First-principles data

1. Pt7Pd in Fm-3m, no. 225: WC (remark: doubtful: it includes the strain energy of another functional's geometry) ΔHf -0.01 eV atom⁻¹
2. Zr6Pd7Al16 in Fm-3m, no. 225: r²SCAN ΔHf -0.80 eV atom⁻¹
3. RbLiPaCl6 in P-31c, no. 163: r2SCAN+rVV10 ΔHf -2.27 eV atom⁻¹
4. Ca2MgHgP4 in I-4m2, no. 119: MACE-MPA-0 (machine-learned potential) ΔHf -0.51 eV atom⁻¹
5. Al2ZrO5 in Cmcm, no. 63: r²SCAN ΔHf -3.36 eV atom⁻¹
6. MoTaAlC in P-6m2: PBEsol ΔHf -0.39 eV atom⁻¹
7. Sr3BiMnO6 in P2_1/c, no. 14: r2SCAN+U ΔHf -2.55 eV atom⁻¹
8. TiMnPt2 in I4/mmm, no. 139: r²SCAN ΔHf -0.88 eV atom⁻¹
9. Ti4ZnRh in P4/mmm, no. 123, superlattice with 1/1 periodicity: HSE06 (remark: doubtful: it includes the strain energy of another functional's geometry) ΔHf -0.47 eV atom⁻¹
10. ordered AgSe0.5S0.5 in Cm, no. 8: r²SCAN ΔHf -0.05 eV atom⁻¹
11. Cs2NbCl5F in I4mm, no. 107: r2SCAN+rVV10 ΔHf -2.27 eV atom⁻¹
12. Ga2AlAs3 in Cm, no. 8: r²SCAN ΔHf -0.51 eV atom⁻¹